Calculations on CaPdAs [I4_1md] with r²SCAN yield a stiffness coefficient c11 of 111 GPa, a stiffness coefficient c12 of 48.1 GPa, a stiffness coefficient c13 of 69.3 GPa, a stiffness coefficient c33 of 165 GPa, a stiffness coefficient c44 of 26.8 GPa and a stiffness coefficient c66 of 28.7 GPa. Calculations on AgRhF6 [P-1] with r²SCAN yield a stiffness coefficient c11 of 55.8 GPa, a stiffness coefficient c12 of 15.2 GPa, a stiffness coefficient c13 of 28.6 GPa, a stiffness coefficient c22 of 39.3 GPa, a stiffness coefficient c23 of 22.2 GPa and a stiffness coefficient c33 of 58.5 GPa. With r²SCAN, we obtain for Sr3Ag2Sn3 [Cmcm] a stiffness coefficient c44 of 24.2 GPa, a stiffness coefficient c55 of 32.0 GPa and a stiffness coefficient c66 of 27.0 GPa. Calculations on lithium tantalate [P-1] with r²SCAN yield a stiffness coefficient c24 of -21.8 GPa, a stiffness coefficient c25 of 6.3 GPa, a stiffness coefficient c26 of 9.0 GPa, a stiffness coefficient c34 of 19.1 GPa, a stiffness coefficient c35 of 6.0 GPa and a stiffness coefficient c36 of 8.8 GPa. Calculations on TiMnNi2Pt2Al2 [P-4m2] with r²SCAN yield a stiffness coefficient c11 of 294 GPa, a stiffness coefficient c12 of 108 GPa, a stiffness coefficient c13 of 140 GPa, a stiffness coefficient c33 of 238 GPa, a stiffness coefficient c44 of 67.9 GPa and a stiffness coefficient c66 of 0.7 GPa. Calculations on Ca2Mg2Al15 [R-3m] with r²SCAN yield a stiffness coefficient c11 of 117 GPa, a stiffness coefficient c12 of 46.4 GPa, a stiffness coefficient c13 of 43.0 GPa, a stiffness coefficient c33 of 116 GPa, a stiffness coefficient c44 of 22.0 GPa and a stiffness coefficient c14 of -3.0 GPa. Calculations on Ti3Ni2Si3 [Cmcm] with r²SCAN yield a stiffness coefficient c44 of 102 GPa, a stiffness coefficient c55 of 112 GPa and a stiffness coefficient c66 of 114 GPa. Calculations on CaSeO4·2H2O [C2/c] with r2SCAN+rVV10 yield a stiffness coefficient c11 of 99.7 GPa, a stiffness coefficient c12 of 27.0 GPa, a stiffness coefficient c13 of 19.1 GPa, a stiffness coefficient c22 of 82.5 GPa, a stiffness coefficient c23 of 48.6 GPa and a stiffness coefficient c33 of 67.5 GPa. With r²SCAN, we obtain for V5RuGe2 [P-4m2] a stiffness coefficient c11 of 392 GPa, a stiffness coefficient c12 of 132 GPa, a stiffness coefficient c13 of 117 GPa, a stiffness coefficient c33 of 443 GPa, a stiffness coefficient c44 of 108 GPa and a stiffness coefficient c66 of 114 GPa. With r2SCAN+rVV10, we obtain for NaIn(IO3)4 [P21/c] a stiffness coefficient c46 of -0.4 GPa. Calculations on C4H8K2N4NiO10 [P2_1/c] with r2SCAN+U+rVV10 yield a stiffness coefficient c11 of 29.6 GPa, a stiffness coefficient c12 of 20.3 GPa, a stiffness coefficient c13 of 23.2 GPa, a stiffness coefficient c22 of 61.5 GPa, a stiffness coefficient c23 of 21.6 GPa and a stiffness coefficient c33 of 63.0 GPa. Calculations on Ba4InSbO8 [Cmmm] with r²SCAN yield a stiffness coefficient c11 of 176 GPa, a stiffness coefficient c12 of 71.4 GPa, a stiffness coefficient c13 of 58.0 GPa, a stiffness coefficient c22 of 193 GPa, a stiffness coefficient c23 of 72.3 GPa and a stiffness coefficient c33 of 175 GPa.